Calculated properties

tetragonal NdSmO2Cl2 (P4mm) was studied in r2SCAN (remark: 4f levels left out), where its energy above the hull (EAH) equals 2 meV/atom and its theoretical density equals 6.03 g/cm^3.
Within r²SCAN+rVV10, cubic Cs2LiBiBr6 (Fm-3m) is found to have an energy above the hull (EAH) of 1 meV/atom, a cohesive energy (E_coh) of 3.02 eV atom⁻¹, a theoretical density of 4.71 g/cm^3 and an E_form (SOC) of -1.516 eV atom⁻¹.
Within r²SCAN+rVV10, triclinic C19H20O4 (P1) is found to have an energy above the hull (EAH) of 170 meV/atom, a cohesive energy (E_coh) of 4.98 eV atom⁻¹ and a theoretical density of 1.41 g/cm^3.
Within r²SCAN+rVV10, C26H20N2 (C2) is found to have an energy above the hull (EAH) of 180 meV/atom, a cohesive energy (E_coh) of 5.32 eV atom⁻¹ and a theoretical density of 1.36 g/cm^3.
Within r2SCAN, tetragonal MgZnSi2As4 (I-4) is found to have an energy above the hull (EAH) of 14 meV/atom, a cohesive energy (E_coh) of 3.34 eV atom⁻¹ and a theoretical density of 4.12 g/cm^3.
hexagonal Ba2BiRuO6 (P63/mmc) was studied in r2SCAN, where its energy above the hull (EAH) equals 26 meV/atom, its cohesive energy (E_coh) equals 4.99 eV atom⁻¹, its theoretical density equals 7.03 g/cm^3 and its E_form (SOC) equals -1.973 eV atom⁻¹.
Within r2SCAN, monoclinic bismuth niobate (C2/c) is found to have an energy above the hull (EAH) of 138 meV/atom, a cohesive energy (E_coh) of 5.51 eV atom⁻¹, a theoretical density of 6.53 g/cm^3 and an E_form (SOC) of -2.078 eV atom⁻¹. In the lab, BiNbO4 (phase not stated) shows a density of 7.297 g/cm³ (from XRD lattice parameters).
Within r²SCAN+U, rhombohedral Al2VO(BO3)2 (R32) is found to have an energy above the hull (EAH) of 89 meV/atom and a theoretical density of 2.74 g/cm^3.
Within r2SCAN, RbCu(SeO4)2 (C2/m) is found to have an energy above the hull (EAH) of 50 meV/atom, a cohesive energy (E_coh) of 3.55 eV atom⁻¹ and a theoretical density of 3.91 g/cm^3.
Within r2SCAN, NaLiCu2O4 (Cm) is found to have an energy above the hull (EAH) of 45 meV/atom, a cohesive energy (E_coh) of 3.90 eV atom⁻¹ and a theoretical density of 4.10 g/cm^3.
triclinic C17H15ClO (P-1) was studied in r²SCAN+rVV10, where its energy above the hull (EAH) equals 170 meV/atom, its cohesive energy (E_coh) equals 5.09 eV atom⁻¹ and its theoretical density equals 1.41 g/cm^3.
monoclinic PbCu2(AsO4)(OH)3·2H2O (P21/c) was studied in r²SCAN+rVV10, where its energy above the hull (EAH) equals 23 meV/atom, its cohesive energy (E_coh) equals 3.93 eV atom⁻¹, its theoretical density equals 4.58 g/cm^3 and its E_form (SOC) equals -1.093 eV atom⁻¹.
rhombohedral TlDyS2 (R-3m) was studied in r²SCAN+rVV10 (remark: 4f levels left out), where its energy above the hull (EAH) equals 0.0 meV/atom, its theoretical density equals 6.98 g/cm^3 and its E_form (SOC) equals -1.702 eV atom⁻¹.
Within r²SCAN+U, trigonal K3CrW2O9 (P-3m1) is found to have an energy above the hull (EAH) of 23 meV/atom and a theoretical density of 6.32 g/cm^3.
Within r2SCAN, CdSn4(PO4)6 (R-3) is found to have an energy above the hull (EAH) of 0.0 meV/atom, a cohesive energy (E_coh) of 5.11 eV atom⁻¹, a theoretical density of 4.15 g/cm^3 and an E_form (SOC) of -2.180 eV atom⁻¹.
trigonal NaTb(SO4)2·H2O (P3121) was studied in r2SCAN (remark: 4f levels left out), where its energy above the hull (EAH) equals 0.0 meV/atom and its theoretical density equals 3.79 g/cm^3.
Within r2SCAN, monoclinic BeAlH5 (P21) is found to have an energy above the hull (EAH) of 13 meV/atom, a cohesive energy (E_coh) of 2.79 eV atom⁻¹ and a theoretical density of 1.10 g/cm^3.
YAB (yttrium aluminum borate) was studied in r2SCAN, where its energy above the hull (EAH) equals 0.0 meV/atom, its cohesive energy (E_coh) equals 6.77 eV atom⁻¹ and its theoretical density equals 3.74 g/cm^3. Experimentally, it has a density of 3.72 g/cm³ (huntite type, single crystal).
orthorhombic Li2Ba4Cd3P6 (Cmcm) was studied in r²SCAN+rVV10, where its energy above the hull (EAH) equals 0.0 meV/atom, its cohesive energy (E_coh) equals 3.47 eV atom⁻¹ and its theoretical density equals 4.84 g/cm^3.
rhombohedral YGaPo2 (R-3m) was studied in r²SCAN+rVV10, where its energy above the hull (EAH) equals 94 meV/atom, its cohesive energy (E_coh) equals 3.88 eV atom⁻¹, its theoretical density equals 7.31 g/cm^3 and its E_form (SOC) equals -0.710 eV atom⁻¹.
C8H12N2O3 (P-1) was studied in r²SCAN+rVV10, where its energy above the hull (EAH) equals 200 meV/atom, its cohesive energy (E_coh) equals 4.62 eV atom⁻¹ and its theoretical density equals 1.46 g/cm^3.
Within r²SCAN+rVV10, C17H15BF2N2O2 (P-1) is found to have an energy above the hull (EAH) of 236 meV/atom, a cohesive energy (E_coh) of 5.18 eV atom⁻¹ and a theoretical density of 1.50 g/cm^3.
Within r²SCAN+rVV10, KAgS2 (C2/c) is found to have an energy above the hull (EAH) of 101 meV/atom, a cohesive energy (E_coh) of 3.12 eV atom⁻¹ and a theoretical density of 3.38 g/cm^3.
tetragonal InClF2 (P42/mnm) was studied in r2SCAN, where its energy above the hull (EAH) equals 11 meV/atom, its cohesive energy (E_coh) equals 3.69 eV atom⁻¹ and its theoretical density equals 4.42 g/cm^3.
trigonal CsCaBiI6 (P312) was studied in r²SCAN+rVV10, where its energy above the hull (EAH) equals 52 meV/atom, its cohesive energy (E_coh) equals 2.80 eV atom⁻¹, its theoretical density equals 4.24 g/cm^3 and its E_form (SOC) equals -1.168 eV atom⁻¹.
Within r²SCAN+U, CuHg2TeO6 (C2/m) is found to have an energy above the hull (EAH) of 50 meV/atom, a theoretical density of 9.23 g/cm^3 and an E_form (SOC) of -0.792 eV atom⁻¹.
Within r2SCAN, tetragonal CsOsO4 (I41/a) is found to have an energy above the hull (EAH) of 0.0 meV/atom, a cohesive energy (E_coh) of 4.76 eV atom⁻¹, a theoretical density of 4.96 g/cm^3 and an E_form (SOC) of -1.399 eV atom⁻¹.
tetragonal Sr3CaMn2O8 (P4mm) was studied in r²SCAN+U, where its energy above the hull (EAH) equals 14 meV/atom and its theoretical density equals 5.13 g/cm^3.
kieserite-type MgSeO4·H2O was studied in r2SCAN, where its energy above the hull (EAH) equals 0.0 meV/atom, its cohesive energy (E_coh) equals 3.99 eV atom⁻¹ and its theoretical density equals 3.18 g/cm^3.
triclinic RbTiSeS2 (P-1) was studied in r²SCAN+rVV10, where its energy above the hull (EAH) equals 12 meV/atom, its cohesive energy (E_coh) equals 4.32 eV atom⁻¹ and its theoretical density equals 3.47 g/cm^3.
Within r²SCAN+U, monoclinic KIn2PuCl6 (C2) is found to have an energy above the hull (EAH) of 43 meV/atom and a theoretical density of 3.51 g/cm^3.
hexagonal aluminum monosulfide (P63/mmc) was studied in r²SCAN+rVV10, where its energy above the hull (EAH) equals 39 meV/atom, its cohesive energy (E_coh) equals 4.42 eV atom⁻¹ and its theoretical density equals 2.24 g/cm^3.